We ran r2SCAN meta-GGA on Mg3ZnS4 [No. 31] and found that its cell volume V is 349.3 Å³ and its number of formula units Z is 2.

When Ca4GeBi [No. 15] is calculated with r2SCAN meta-GGA, the unit-cell volume is 776.4 Å³ and the number of formula units Z is 4.

We ran PET-OMAD-S (machine-learned potential) on BiSbWO6 [No. 8] and found that its cell volume V is 486.9 Å³ and its number of atoms in the cell is 36.

When KMn4O8 [No. 12] is calculated with HSE06 hybrid DFT, the volume of the unit cell is 376.0 Å³, the number of formula units Z is 2 and the volume per atom is 14.46 Å³.

When TaCo6Al [No. 123] is calculated with SevenNet-0 (machine-learned potential), the volume of the conventional unit cell is 93.58 Å³, the number of atoms in the cell is 8 and the volume per atom is 11.70 Å³.

When Lu2ScInN4 [No. 160] is calculated with PET-MAD-S 1.6+D3(BJ) (machine-learned potential), the unit-cell volume (hexagonal axes) is 296.6 Å³ and the number of atoms in the cell is 24.

When Fe5IrSi2 [P-4m2] is calculated with r2SCAN meta-GGA, the unit-cell volume is 93.20 Å³ and the number of formula units Z is 1.

When bcc metallic lead is calculated with PET-OMat-S (machine-learned potential), the volume of the conventional unit cell is 63.18 Å³ and the number of atoms in the cell is 2.

When ScInGe [No. 63] is calculated with DFT (PBEsol), the volume of the unit cell (12 atoms) is 242.3 Å³.

When LaInTe2 [No. 166] is calculated with r²SCAN+rVV10, the unit cell volume (hexagonal axes) is 438.0 Å³, the number of atoms in the cell is 12 and the volume per atom is 36.50 Å³.

We ran r2SCAN meta-GGA on ScCuSn [P63mc] and found that its volume of the unit cell (6 atoms) is 114.4 Å³.

When Hf2Si3N5 [I4/mmm] is calculated with DFT (PBEsol), the volume of the unit cell (20 atoms) is 203.1 Å³.

We ran DFT (PBEsol) on Sn5C3 [No. 25] and found that its volume of the conventional unit cell is 154.7 Å³ and its number of atoms in the cell is 8.

We ran r²SCAN+rVV10 on CuGa2RhS5 [No. 160] and found that its unit cell volume (hexagonal axes) is 1999 Å³ and its number of formula units Z is 12.

We ran r²SCAN+rVV10 on NpCl5 [I4/m] and found that its volume of the unit cell is 346.3 Å³ and its number of atoms in the cell is 12.

We ran HSE06 hybrid DFT on LiScSiO4 [No. 62] and found that its volume of the conventional unit cell is 299.3 Å³ and its number of formula units Z is 4.